According to PBE+D3(BJ), 3R-WS<sub>2</sub> has a conventional cell volume (hexagonal axes) of 156.2 Å³ and a number of formula units Z of 3.
According to PET-OMat-S (machine-learned potential), PtCo<sub>4</sub>Ni<sub>3</sub> (P3m1) has a conventional cell volume of 93.31 Å³ and a number of formula units Z of 1.
According to r2SCAN+D3(BJ)-ATM, Cs<sub>2</sub>NaInH<sub>6</sub> (Fm-3m) has a conventional cell volume (Z = 4) of 680.6 Å³.
At the DFT (LDA) level, SrGa2 (P6/mmm) shows a conventional cell volume (3 atoms) of 72.83 Å³.
At the r2SCAN+rVV10 level, cubic antiperovskite Ca<sub>3</sub>PN shows a conventional cell volume (5 atoms) of 102.8 Å³ and a volume per atom of 20.57 Å³.
According to DFT-r2SCAN, Ag<sub>2</sub>HfO<sub>3</sub> (P31m) has a conventional cell volume of 182.2 Å³ and a number of atoms in the cell of 12.
According to EAM (force field), CoPtPdNi (Cmmm) has a conventional cell volume of 206.4 Å³ and a number of formula units Z of 4.
At the PET-MAD-S 1.6 (machine-learned potential) level, BaCdF<sub>4</sub> (R-3m) shows a conventional cell volume (hexagonal axes) of 292.0 Å³, a number of atoms in the cell of 18 and a volume per atom of 16.22 Å³.
According to DFT-PBEsol, cubic SrTaO<sub>3</sub> has a conventional cell volume (5 atoms) of 64.86 Å³.
At the DFT-r2SCAN level, K<sub>2</sub>AgRhF<sub>6</sub> (Fm-3m) shows a conventional cell volume of 635.3 Å³ and a number of formula units Z of 4.
According to r2SCAN+rVV10, TlHgCl<sub>3</sub> (Pnma) has a conventional cell volume (Z = 4) of 536.0 Å³ and a volume per atom of 26.80 Å³.
According to DFT-PBEsol, CoNiSi4 (C2/m) has a conventional cell volume (24 atoms) of 305.4 Å³.